Calculated properties

According to DFT (r2SCAN), a chemically disordered alloy of Sc$_{0.733}$Zr$_{0.267}$Si (space group Cmcm, No. 63) has a mean atomic volume of 17.9 Å³ per atom.

According to DFT (r2SCAN), MgCd$_2$S$_2$Te (space group Imm2, No. 44) has a mean atomic volume of 27.6 Å³ per atom.

At the DFT (r2SCAN) level, Rb$_2$HgC$_2$O$_6$ (space group C2/m, No. 12) shows a mean atomic volume of 16.3 Å³ per atom.

According to DFT (r2SCAN), ZnNa$_2$AsH (space group P2$_1$/m, No. 11) has a mean atomic volume of 18.1 Å³ per atom.

At the hybrid DFT (HSE06) level, PbTi$_4$SiN$_2$ (space group P2/m, No. 10) shows a mean atomic volume of 13.6 Å³ per atom.

According to r2SCAN+rVV10, GaAu$_2$PtSc$_4$ (space group R$\bar{3}$m, No. 166) has a mean atomic volume of 18.6 Å³ per atom.

At the DFT (r2SCAN) level, AlTi$_2$N (space group P6$_3$/mmc, No. 194) shows a mean atomic volume of 13.1 Å³ per atom.

According to hybrid DFT (HSE06), CaZrSeO6 (space group P312) (-0.8% biaxial strain in the (11-20) plane) has a mean atomic volume of 12.8 Å³ per atom.

At the r2SCANh level, CdCuO$_2$ (space group C2/m, No. 12) shows a mean atomic volume of 11.8 Å³ per atom.

According to r2SCAN+rVV10, Pu$_2$AgRb$_3$S$_6$ (space group C2/m, No. 12) has a mean atomic volume of 26.8 Å³ per atom.

According to BEEF-vdW, ordered PbS$_{0.75}$Se$_{0.25}$Te (space group P3m1, No. 156) (remark: doubtful: it relaxed to a cell whose proportions differ from the given one's by over 8%) has a mean atomic volume of 33.4 Å³ per atom.

According to DFT (r2SCAN), Mo$_5$Nb$_5$Si$_6$ (space group Cm, No. 8) has a mean atomic volume of 15.1 Å³ per atom.

At the DFT (r2SCAN) level, AlB4N5 (space group Imm2) shows a mean atomic volume of 6.7 Å³ per atom.

At the DFT (r2SCAN) level, Al$_2$B$_4$As$_5$P (space group Cm, No. 8) shows a mean atomic volume of 16.2 Å³ per atom.

According to r2SCAN+rVV10, In$_2$ZnGeP$_4$ (space group I$\bar{4}$2m, No. 121) has a mean atomic volume of 22.5 Å³ per atom.

At the DFT (PBEsol) level, Mn$_2$Ge (space group I4/mmm, No. 139) shows a mean atomic volume of 12.7 Å³ per atom.